First-principles data

Task: estimate the r2SCAN result for the Y-Ni-Zn compound Y3Ni6Zn5 [Immm].
Answer: Ni–Zn nearest-neighbor distance 2.38 Å, first-neighbor distance r(Ni–Ni) 2.45 Å and Y–Ni nearest-neighbor distance 2.74 Å

Q: What does r2SCAN give for FHo3O12Se4 [P63mc]?
A: The Se–O nearest-neighbor distance is 1.69 Å, the Ho–O nearest-neighbor distance is 2.30 Å and the Ho–F nearest-neighbor distance is 2.32 Å.

Task: estimate the r2SCAN result for the Ti-Co-Ag compound Ti8CoAg3 [P4/mmm].
Answer: Ti–Co nearest-neighbor distance 2.58 Å, first-neighbor distance r(Ti–Ti) 2.79 Å and Ti–Ag nearest-neighbor distance 2.91 Å

Q: What does r2SCAN+rVV10 give for CsRbLiI3 (cesium rubidium lithium iodide) [Cmcm]?
A: The Li–I nearest-neighbor distance is 2.74 Å, the Rb–I nearest-neighbor distance is 3.73 Å and the Cs–I nearest-neighbor distance is 3.81 Å.

Task: estimate the r2SCAN+rVV10 result for GaS2Te3Y6 [C2/m].
Answer: Y–Ga nearest-neighbor distance 2.81 Å, Y–S nearest-neighbor distance 2.81 Å and Y–Te nearest-neighbor distance 3.10 Å

Q: What does r2SCAN give for Mn2GaB2 (manganese gallium boride) [Cmmm]?
A: The first-neighbor distance r(B–B) is 1.73 Å, the Mn–B nearest-neighbor distance is 2.23 Å and the Ga–B nearest-neighbor distance is 2.29 Å.

Task: estimate the r2SCAN result for InNb3O24P6 [R3].
Answer: P–O nearest-neighbor distance 1.49 Å, Nb–O nearest-neighbor distance 1.94 Å and In–O nearest-neighbor distance 2.11 Å

Q: What does r2SCAN give for the Ti-Ta-Ni-Pt compound TiTaNiPt [P4mm]?
A: The Ta–Ni nearest-neighbor distance is 2.56 Å and the Ti–Pt nearest-neighbor distance is 2.63 Å.